1. hexagonal B3 Ru7 [P6_3mc]: r2SCAN median phonon energy weighted by contribution to the resistivity at 77 K 16 meV
2. tetragonal Cu1 La2 Mn1 N1 [P4/mmm]: r2SCAN La-5d N(EF) per eV per La atom 1.03, La-4f N(EF) per eV per La atom 0.11, Mn-3d N(EF) per eV per Mn atom 0.46, Cu-3d N(EF) per eV per Cu atom 0.17, N-2p N(EF) per eV per N atom 0.059
3. orthorhombic Ge2 Na2 S5 [Cmcm]: r2SCAN G-modulus 7.3 GPa, Young's modulus of elasticity 19.5 GPa, Poisson ratio 0.34, density 2.65 g/cc, bulk modulus −V(∂P/∂V) 20.1 GPa, universal anisotropy 1.7 [measured: Ge2 Na2 S5 (orthorhombic): density = 2.69 g/cm³]
4. triclinic Ag1 Cu1 O8 Se2 [P-1]: r2SCAN average frequency weighted by the Ag partial VDOS 131 cm⁻¹, average frequency weighted by the Cu partial VDOS 195 cm⁻¹, average frequency weighted by the Se partial VDOS 324 cm⁻¹, average frequency weighted by the O partial VDOS 434 cm⁻¹